Ga1 Ge1 Ir2 La1 [P4/nmm, no. 129]
functional: DFT-r2SCAN
computed band gap: 0.0 eV

Bi1 Cu2 F8 [I222, no. 23]
functional: r2SCAN+U
computed band gap: 0.0 eV

CsLiFe2I8 [P-3]
functional: DFT-HSE06
computed band gap: 2.2 eV

Cd3S2Te [Imm2]
functional: DFT-HSE06
computed band gap: 1.4 eV

Mg2 Se8 Sn3 [P4_332, no. 212]
functional: r2SCAN+rVV10
computed band gap: 0.8 eV

ordered Zr0.75Ti0.25Zn [P4/mmm, no. 123]
functional: DFT-r2SCAN
computed band gap: 0.0 eV

Li1 Mg1 Rb1 S2 [I-4m2, no. 119]
functional: DFT-HSE06
computed band gap: 4.3 eV

Mg2Zn3Se5 [I-4m2]
functional: DFT-HSE06
computed band gap: 2.8 eV

C11H14O3S2 [P2_1, no. 4]
functional: DFT-HSE06
computed band gap: 4.2 eV

C2H8N6NiS2 [P2_1/c, no. 14], at a pressure of 1 GPa
functional: DD-r2SCANH
computed band gap: 4.8 eV

Br6 Ca1 Li1 Y1 [P-31c, no. 163]
functional: DFT-HSE06
computed band gap: 5.2 eV

B4 Re1 Ta1 [P-6m2, no. 187]
functional: DFT-r2SCAN
computed band gap: 0.0 eV

Co1 Fe1 O6 Sr2 [Cmmm, no. 65]
functional: DFT-HSE06
computed band gap: 0.0 eV

SnSi5 [Cmc21], on the lattice of GeSi5
functional: DFT-HSE06
computed band gap: 0.7 eV

Au2 F8 Sn1 [P-1, no. 2]
functional: DFT-HSE06
computed band gap: 3.1 eV

CsGeSbBr6 [P312]
functional: evGW0@PBEsol
computed band gap: 4.3 eV

Al1 B4 Cr1 Mn2 [Pmmm, no. 47]
functional: HSE12s
computed band gap: 0.0 eV

Au3 Fe1 Pd2 [P-1, no. 2]
functional: DFT-r2SCAN
computed band gap: 0.0 eV

Ga3O3(PO4) [R3m]
functional: DFT-HSE06
computed band gap: 5.4 eV

B1 Bi1 O3 [R-3c, no. 167]
functional: DFT-HSE06
computed band gap: 3.7 eV

Nb5 Pb1 [Cmmm, no. 65], biaxial ε∥ = +1%, (010) plane
functional: DFT-HSE06
computed band gap: 0.0 eV

Sr2PdLiAs2 [P-6m2]
functional: N12-SX
computed band gap: 0.0 eV

NaCl-type KBr, structure from r2SCAN with the rVV10 vdW correction
functional: QSGW
computed band gap: 8.6 eV
experiment: band gap 7.4 eV (rock salt, mostly low-temperature values)

S3 Se1 Sn2 Zn2 [R3m, no. 160]
functional: DFT-HSE06
computed band gap: 0.6 eV

Cs2 F6 Zr1 [P-3m1, no. 164]
functional: revPBE0+SOC
computed band gap: 10.0 eV

Au6 In2 Sb1 Sn1 [P-6m2, no. 187]
functional: DFT-HSE06
computed band gap: 0.0 eV

Ba2YIrO6 [Fm-3m]
functional: DFT-r2SCAN
computed band gap: 0.0 eV

Al1 Cu2 Ga1 S3 Se1 [P1, no. 1]
functional: DFT-HSE06
computed band gap: 2.4 eV

Mo3 S2 Se6 Sn1 [P3m1, no. 156]
functional: GFN1-xTB (tight binding)
remark: doubtful: it relaxed to a cell whose proportions differ from the given one's by over 8%
computed band gap: 0.1 eV

YMnFeGe2, (100) film, about 8 Å thick, with Re for the outermost Mn
functional: DFT-HSE06
computed band gap: 0.0 eV

K1 Mo2 O4 [P-1, no. 2]
functional: DFT-HSE06
computed band gap: 0.7 eV

Hf1 S3 Se3 Sn2 [P3m1, no. 156]
functional: B1WC
computed band gap: 1.4 eV